crystal & symmetry & system & method & remark & result \\
\hline
Rb2AgPS4 & P-1, #2 & holes in the valence band & r2SCAN+SOC & - & Seebeck coefficient (1e+18 cm⁻³ doping, 900 K) 779 uV/K; Seebeck coefficient (1e+19 cm⁻³ doping, 900 K) 581 uV/K; Seebeck coefficient (1e+20 cm⁻³ doping, 900 K) 382 uV/K; Seebeck coefficient (1e+21 cm⁻³ doping, 900 K) 184 uV/K \\
Hg2CdTe2Se & Cmc21, #36 & conduction electrons & HSE06+SOC & - & Seebeck coefficient (1e+18 cm⁻³ doping, 900 K) -152 uV/K; Seebeck coefficient (1e+19 cm⁻³ doping, 900 K) -108 uV/K \\
thallium indium sulfide-III & - & holes in the valence band & HSE06+SOC & - & Seebeck coefficient (1e+18 cm⁻³ doping, 900 K) 400 uV/K; Seebeck coefficient (1e+19 cm⁻³ doping, 900 K) 397 uV/K; Seebeck coefficient (1e+20 cm⁻³ doping, 900 K) 207 uV/K \\
Mg2SnSiN4 & I-42m, #121 & conduction electrons & HSE06+SOC & - & Seebeck coefficient (1e+18 cm⁻³ doping, 900 K) -468 uV/K; Seebeck coefficient (1e+19 cm⁻³ doping, 900 K) -274 uV/K; Seebeck coefficient (1e+20 cm⁻³ doping, 900 K) -109 uV/K \\
BiNbO4 & Pnna & holes & r2SCAN+SOC & - & Seebeck coefficient (1e+18 cm⁻³ doping, 900 K) 810 uV/K; Seebeck coefficient (1e+19 cm⁻³ doping, 900 K) 612 uV/K; Seebeck coefficient (1e+20 cm⁻³ doping, 900 K) 414 uV/K; Seebeck coefficient (1e+21 cm⁻³ doping, 900 K) 215 uV/K \\
rock-salt titanium(IV) carbide & Fm-3m, #225 & holes in the valence band & r2SCAN+SOC & The undoped crystal's own electrons and holes change the coefficient by 10 μV/K or more up to 10²¹ per cm³ at 300 K, up to 10²¹ at 600 K and up to 10²¹ at 900 K, and the second set's often at heavier doping and lower temperature too. Those values, of which some even have their sign reversed, hang on the overlap, and on giving electrons and holes the same relaxation time. r2SCAN can close a real gap. HSE06 gives these bands no gap & Seebeck coefficient (1e+18 cm⁻³ doping, 900 K) -12 uV/K; Seebeck coefficient (1e+19 cm⁻³ doping, 900 K) -12 uV/K; Seebeck coefficient (1e+20 cm⁻³ doping, 900 K) -11 uV/K; Seebeck coefficient (1e+21 cm⁻³ doping, 900 K) -6 uV/K \\
La2S3 & Pnma & holes & HSE06+SOC & - & Seebeck coefficient (1e+18 cm⁻³ doping, 900 K) 736 uV/K; Seebeck coefficient (1e+19 cm⁻³ doping, 900 K) 538 uV/K; Seebeck coefficient (1e+20 cm⁻³ doping, 900 K) 342 uV/K; Seebeck coefficient (1e+21 cm⁻³ doping, 900 K) 156 uV/K \\
tetragonal β-bismuth sesquioxide & - & conduction electrons & r2SCAN+SOC & - & Seebeck coefficient (1e+18 cm⁻³ doping, 900 K) -514 uV/K; Seebeck coefficient (1e+19 cm⁻³ doping, 900 K) -318 uV/K; Seebeck coefficient (1e+20 cm⁻³ doping, 900 K) -141 uV/K \\
Ba2TiSnO6 (barium titanium tin oxide) & Fm-3m, #225 & conduction electrons & HSE06+SOC & - & Seebeck coefficient (1e+18 cm⁻³ doping, 900 K) -811 uV/K; Seebeck coefficient (1e+19 cm⁻³ doping, 900 K) -614 uV/K; Seebeck coefficient (1e+20 cm⁻³ doping, 900 K) -420 uV/K \\
SrCuTeF & P4/nmm, #129 & holes in the valence band & HSE06+SOC & - & Seebeck coefficient (1e+18 cm⁻³ doping, 900 K) 636 uV/K; Seebeck coefficient (1e+19 cm⁻³ doping, 900 K) 438 uV/K; Seebeck coefficient (1e+20 cm⁻³ doping, 900 K) 249 uV/K; Seebeck coefficient (1e+21 cm⁻³ doping, 900 K) 109 uV/K \\
open-framework Si (Si24) & Cmcm & electrons & HSE06+SOC & - & Seebeck coefficient (1e+18 cm⁻³ doping, 900 K) -618 uV/K; Seebeck coefficient (1e+19 cm⁻³ doping, 900 K) -439 uV/K; Seebeck coefficient (1e+20 cm⁻³ doping, 900 K) -244 uV/K; Seebeck coefficient (1e+21 cm⁻³ doping, 900 K) -86 uV/K \\
LaTiSbO6 & P312, #149 & conduction electrons & HSE06+SOC & - & Seebeck coefficient (1e+18 cm⁻³ doping, 900 K) -663 uV/K; Seebeck coefficient (1e+19 cm⁻³ doping, 900 K) -465 uV/K; Seebeck coefficient (1e+20 cm⁻³ doping, 900 K) -272 uV/K; Seebeck coefficient (1e+21 cm⁻³ doping, 900 K) -104 uV/K \\
Ba2BiVO6 (barium bismuth vanadium oxide) & Cmc21, #36 & holes in the valence band & HSE06+SOC & - & Seebeck coefficient (1e+18 cm⁻³ doping, 900 K) 763 uV/K; Seebeck coefficient (1e+19 cm⁻³ doping, 900 K) 564 uV/K; Seebeck coefficient (1e+20 cm⁻³ doping, 900 K) 365 uV/K; Seebeck coefficient (1e+21 cm⁻³ doping, 900 K) 159 uV/K \\
Li3NdSb2 (lithium neodymium antimonide) & P-3m1, #164 & holes in the valence band & r2SCAN+SOC & The undoped crystal's own electrons and holes change the coefficient by 10 μV/K or more up to 10¹⁹ per cm³ at 300 K, up to 10²⁰ at 600 K and up to 10²⁰ at 900 K, and the second set's often at heavier doping and lower temperature too. Those values, of which some even have their sign reversed, hang on the overlap, and on giving electrons and holes the same relaxation time. r2SCAN can close a real gap. In the DFT code and without spin-orbit coupling, HSE06 gives these bands a gap of 0.07 eV & Seebeck coefficient (1e+18 cm⁻³ doping, 900 K) -30 uV/K; Seebeck coefficient (1e+19 cm⁻³ doping, 900 K) -24 uV/K; Seebeck coefficient (1e+20 cm⁻³ doping, 900 K) 39 uV/K; Seebeck coefficient (1e+21 cm⁻³ doping, 900 K) 66 uV/K \\
CuAuS4 (copper gold sulfide) & P2/c, #13 & holes in the valence band & r2SCAN+SOC & The undoped crystal's own electrons and holes change the coefficient by 10 μV/K or more up to 10¹⁸ per cm³ at 300 K, up to 10¹⁹ at 600 K and up to 10²⁰ at 900 K, and the second set's often at heavier doping and lower temperature too. Those values, of which some even have their sign reversed, hang on the gap, and on giving electrons and holes the same relaxation time. r2SCAN usually makes a gap too narrow. HSE06 gives these bands a gap of 0.71 eV & Seebeck coefficient (1e+18 cm⁻³ doping, 900 K) -24 uV/K; Seebeck coefficient (1e+19 cm⁻³ doping, 900 K) 2 uV/K; Seebeck coefficient (1e+20 cm⁻³ doping, 900 K) 169 uV/K; Seebeck coefficient (1e+21 cm⁻³ doping, 900 K) 122 uV/K \\
La3GaO6 (lanthanum gallium oxide) & Cmc21, #36 & conduction electrons & HSE06+SOC & - & Seebeck coefficient (1e+18 cm⁻³ doping, 900 K) -567 uV/K; Seebeck coefficient (1e+19 cm⁻³ doping, 900 K) -370 uV/K; Seebeck coefficient (1e+20 cm⁻³ doping, 900 K) -185 uV/K; Seebeck coefficient (1e+21 cm⁻³ doping, 900 K) -62 uV/K \\
Na2OsO4 & P-62m & electrons & HSE06+SOC & The electrons are so heavy that they may hop rather than move in bands, which the calculation assumes & Seebeck coefficient (1e+18 cm⁻³ doping, 900 K) -855 uV/K; Seebeck coefficient (1e+19 cm⁻³ doping, 900 K) -676 uV/K; Seebeck coefficient (1e+20 cm⁻³ doping, 900 K) -478 uV/K; Seebeck coefficient (1e+21 cm⁻³ doping, 900 K) -279 uV/K \\
SrV2O6 & C2/c & electrons & HSE06+SOC & - & Seebeck coefficient (1e+18 cm⁻³ doping, 900 K) -837 uV/K; Seebeck coefficient (1e+19 cm⁻³ doping, 900 K) -638 uV/K; Seebeck coefficient (1e+20 cm⁻³ doping, 900 K) -440 uV/K; Seebeck coefficient (1e+21 cm⁻³ doping, 900 K) -244 uV/K \\
ilmenite-type zinc metagermanate & - & conduction electrons & r2SCAN+SOC & - & Seebeck coefficient (1e+18 cm⁻³ doping, 900 K) -464 uV/K; Seebeck coefficient (1e+19 cm⁻³ doping, 900 K) -270 uV/K; Seebeck coefficient (1e+20 cm⁻³ doping, 900 K) -105 uV/K \\
AgGe2BO6 & C2/c & holes & r2SCAN+SOC & The holes are so heavy that they may hop rather than move in bands, which the calculation assumes & Seebeck coefficient (1e+18 cm⁻³ doping, 900 K) 851 uV/K; Seebeck coefficient (1e+19 cm⁻³ doping, 900 K) 652 uV/K; Seebeck coefficient (1e+20 cm⁻³ doping, 900 K) 454 uV/K; Seebeck coefficient (1e+21 cm⁻³ doping, 900 K) 252 uV/K \\
Ca4In2N & I41/amd & holes & r2SCAN+SOC & The undoped crystal's own electrons and holes change the coefficient by 10 μV/K or more up to 10²⁰ per cm³ at 300 K, up to 10²¹ at 600 K and up to 10²¹ at 900 K, and the second set's often at heavier doping and lower temperature too. Those values hang on the overlap, and on giving electrons and holes the same relaxation time. r2SCAN can close a real gap. HSE06 gives these bands no gap & Seebeck coefficient (1e+18 cm⁻³ doping, 900 K) 30 uV/K; Seebeck coefficient (1e+19 cm⁻³ doping, 900 K) 30 uV/K; Seebeck coefficient (1e+20 cm⁻³ doping, 900 K) 30 uV/K; Seebeck coefficient (1e+21 cm⁻³ doping, 900 K) 28 uV/K \\
CaAs2O6 & P-31m, #162 & conduction electrons & HSE06+SOC & - & Seebeck coefficient (1e+18 cm⁻³ doping, 900 K) -542 uV/K; Seebeck coefficient (1e+19 cm⁻³ doping, 900 K) -345 uV/K; Seebeck coefficient (1e+20 cm⁻³ doping, 900 K) -162 uV/K \\
RbSn2Cl5 (rubidium tin chloride) & I4/mcm, #140 & holes in the valence band & r2SCAN+SOC & - & Seebeck coefficient (1e+18 cm⁻³ doping, 900 K) 761 uV/K; Seebeck coefficient (1e+19 cm⁻³ doping, 900 K) 563 uV/K; Seebeck coefficient (1e+20 cm⁻³ doping, 900 K) 364 uV/K; Seebeck coefficient (1e+21 cm⁻³ doping, 900 K) 166 uV/K \\
LiTcO4·3H2O & P63mc & electrons & r2SCAN+SOC & The electrons are so heavy that they may hop rather than move in bands, which the calculation assumes & Seebeck coefficient (1e+18 cm⁻³ doping, 900 K) -904 uV/K; Seebeck coefficient (1e+19 cm⁻³ doping, 900 K) -705 uV/K; Seebeck coefficient (1e+20 cm⁻³ doping, 900 K) -506 uV/K; Seebeck coefficient (1e+21 cm⁻³ doping, 900 K) -306 uV/K \\